Computed values

Li2CuVS4 (P-42m) by r2SCAN+rVV10 → calculated Kane energy EP of the lowest direct interband transition 0.01 eV
K2AgAuCl6 (C2/m), gap: HSE06, wavelength: 589, thickness: 500 by r2SCAN+rVV10 → calculated Kane energy EP of the lowest direct interband transition 1.31 eV
CsKP3 (Fmmm), gap: HSE06, wavelength: 589, thickness: 500 by DFT-r2SCAN → calculated Kane energy EP of the lowest direct interband transition 0.05 eV
Li3SrAlTe4 (P-43m) by DFT-r2SCAN → calculated Kane energy EP of the lowest direct interband transition 0.00 eV
Rb2PbMgBr6 (C2/m), gap: HSE06, wavelength: 589, thickness: 500 by DFT-r2SCAN → calculated Kane energy EP of the lowest direct interband transition 1.70 eV
AgSiF5 (I-4) by r2SCAN+rVV10 → calculated Kane energy EP of the lowest direct interband transition 0.02 eV
AgAlSn2P4 (I-4) by r2SCAN+rVV10 → calculated Kane energy EP of the lowest direct interband transition 4.46 eV
SnTaNF4 (P4) by DFT-r2SCAN → calculated Kane energy EP of the lowest direct interband transition 0.06 eV
LiCa3NbN4 (C2/c) by DFT-r2SCAN → calculated Kane energy EP of the lowest direct interband transition 0.02 eV
Ba2ZnO2Br2 (C2/m), gap: HSE06, wavelength: 589, thickness: 500 by r2SCAN+rVV10 → calculated Kane energy EP of the lowest direct interband transition 2.39 eV
ZnInGaTe4 (I-4) by r2SCAN+rVV10 → calculated Kane energy EP of the lowest direct interband transition 4.25 eV, calculated offset of the absorption edge above Eg 0.24 eV
ZnP5S3 (P-1), gap: HSE06, wavelength: 589, thickness: 500 by r2SCAN+rVV10 → calculated Kane energy EP of the lowest direct interband transition 1.57 eV
Hg3Sb2O2F8 (P-1) by r2SCAN+rVV10 → calculated Kane energy EP of the lowest direct interband transition 3.75 eV
RbNbS2 (R3m), gap: HSE06, wavelength: 589, thickness: 500 by r2SCAN+rVV10 → calculated Kane energy EP of the lowest direct interband transition 2.91 eV
Cs2AgSbCl6 double perovskite (Fm-3m), gap: HSE06, wavelength: 589, thickness: 500 by r2SCAN+rVV10 → calculated Kane energy EP of the lowest direct interband transition 2.27 eV
silicon(IV) selenide (SiSe2) (I-42d), gap: HSE06, wavelength: 589, thickness: 500 by r2SCAN+rVV10 → calculated Kane energy EP of the lowest direct interband transition 0.00 eV
Ca2RhH5 (I4mm) by DFT-r2SCAN → calculated Kane energy EP of the lowest direct interband transition 0.75 eV, calculated offset of the absorption edge above Eg 0.01 eV
caesium hexafluorotantalate (CsTaF6) (R-3), gap: HSE06, wavelength: 589, thickness: 500 by DFT-r2SCAN → calculated Kane energy EP of the lowest direct interband transition 0.00 eV
Na4BaAs2 (R-3m) by r2SCAN+rVV10 → calculated Kane energy EP of the lowest direct interband transition 7.61 eV, calculated offset of the absorption edge above Eg 0.06 eV
LiSrN (P4_2/mmc) by DFT-r2SCAN → calculated Kane energy EP of the lowest direct interband transition 0.19 eV, calculated offset of the absorption edge above Eg 0.92 eV
TeSe5 (P2) by DFT-r2SCAN → calculated Kane energy EP of the lowest direct interband transition 1.85 eV, calculated offset of the absorption edge above Eg 0.19 eV
Ga3Si2HSe3 (P-3m1) by r2SCAN+rVV10 → calculated Kane energy EP of the lowest direct interband transition 1.94 eV, calculated offset of the absorption edge above Eg 0.55 eV
KZnAs (P63/mmc) by r2SCAN+rVV10 → calculated Kane energy EP of the lowest direct interband transition 8.52 eV
InZrCl4F (C2/m), gap: G0W0, wavelength: 230, thickness: 500 by DFT-r2SCAN → calculated Kane energy EP of the lowest direct interband transition 0.05 eV
gamma-GaSe (R3m) by r2SCAN+rVV10 → calculated Kane energy EP of the lowest direct interband transition 2.92 eV, calculated offset of the absorption edge above Eg 0.41 eV
BaYAgTe3 (Cmcm) by r2SCAN+rVV10 → calculated Kane energy EP of the lowest direct interband transition 0.02 eV
RaGe2Br6 (R32) by r2SCAN+rVV10 → calculated Kane energy EP of the lowest direct interband transition 8.90 eV, calculated offset of the absorption edge above Eg 0.04 eV
GaAl2AsS3 (Pmm2) by r2SCAN+rVV10 → calculated Kane energy EP of the lowest direct interband transition 0.14 eV
Sn(NH2)I (Immm) by DFT-r2SCAN → calculated Kane energy EP of the lowest direct interband transition 0.00 eV, calculated offset of the absorption edge above Eg 0.01 eV
delafossite copper(I) gallium oxide (R-3m) by r2SCAN+rVV10 → calculated Kane energy EP of the lowest direct interband transition 0.00 eV
LuAgMgS3 (R3m), gap: HSE06, wavelength: 589, thickness: 500 by DFT-PBEsol → calculated Kane energy EP of the lowest direct interband transition 0.00 eV
lithium metaborate (LiBO2) (P2_12_12_1), gap: HSE06, wavelength: 193, thickness: 500 by DFT-r2SCAN → calculated Kane energy EP of the lowest direct interband transition 0.00 eV